* Tl2MoCl6 (I4/mmm): r2SCAN+U total spin moment 0.00 μB/formula unit
* Bi3SbTe6 (P2_1/m, No. 11): r2SCAN+D4 total spin moment 0.00 μB/formula unit